According to r²SCAN+rVV10, P63/mmc Ti2GaC(10-10) on P-4m2 InGaSb2(100) [zincblende (110)] has a smallest cross-interface atomic separation of 2.38 Å and a dipole potential step across the interface of -0.22 eV.

According to r²SCAN+rVV10, P42/mnm RuO2(100) on C2/m HgCdO2(11-1) has a smallest cross-interface atomic separation of 1.95 Å and a dipole potential step across the interface of 1.00 eV.

At the r²SCAN+rVV10 level, Pm-3m PrB6(111) on R-3m Bi2Te2Se(0001) shows a smallest cross-interface atomic separation of 2.89 Å and a dipole potential step across the interface of -0.113 eV.

According to r²SCAN+rVV10, Fm-3m Al(110) on Cm InGa3N4(010) [wurtzite (11-20)] has a smallest cross-interface atomic separation of 1.86 Å and a dipole potential step across the interface of 0.00680 eV.

At the r²SCAN+rVV10 level, a film of tetragonal NbP(001) on hexagonal Ru(0001) shows a smallest cross-interface atomic separation of 2.61 Å.

According to r²SCAN+rVV10, a film of rock-salt LaBi(100) on orthorhombic perovskite NaMgF3(101) has a smallest cross-interface atomic separation of 2.62 Å and a dipole potential step across the interface of 0.95 eV.

At the r²SCAN+rVV10 level, P-3m1 Li2CeP2(0001) on P41212 SiO2(001) shows a smallest cross-interface atomic separation of 1.81 Å and a dipole potential step across the interface of -3.46 eV.

At the r²SCAN+rVV10 level, a film of tetragonal TiAl3(001) on rhombohedral CuGaO2(01-12) shows a smallest cross-interface atomic separation of 1.81 Å and a dipole potential step across the interface of -0.25 eV.